DFT results

CaGe2O5 in P-1
functional: the Bethe-Salpeter equation (on r2SCAN's bands)
E_b^BSE (lowest singlet exciton): 0.402 eV
exciton singlet–triplet splitting: 90.7 meV
splitting between the lowest singlet and the first non-dark singlet: 332 meV
splitting between the lowest singlet and the lowest bright exciton: 332 meV